Within GGA-PBEsol, rhombohedral Mg2HgZn2Te5 (R3m, #160) is found to have a unit cell volume (hexagonal axes, 30 atoms) of 940.9 Å³ and a volume per atom of 31.36 Å³. Within r²SCAN, tetragonal Pt5SnP (P4/mmm, #123) is found to have a unit cell volume of 111.2 Å³ and a number of formula units Z of 1. Within GGA-PBEsol, orthorhombic Fe5NiPt6 (Immm, #71) (remark: not the ground state) is found to have a volume of the unit cell of 320.1 Å³ and a number of atoms in the cell of 24. Within GGA-PBEsol, tetragonal TaNbSn (I4mm, #107) is found to have a unit cell volume (6 atoms) of 112.0 Å³ and a volume per atom of 18.66 Å³. Within GGA-PBEsol, rhombohedral MgTiCl6 (R-3, #148) is found to have a cell volume V (hexagonal axes) of 527.5 Å³ and a number of atoms in the cell of 24. Within r2SCAN+SOC, Na3HgF6 (R3) is found to have a unit cell volume (hexagonal axes, Z = 3) of 427.3 Å³. Within PBE+D3(BJ), hexagonal WSTe (P63mc, #186) is found to have a unit cell volume of 121.8 Å³ and a number of formula units Z of 2. Within MACE-MPA-0 (machine-learned potential), trigonal Rh6FeIr (P-3m1, #164) is found to have a unit cell volume of 223.9 Å³ and a number of formula units Z of 2.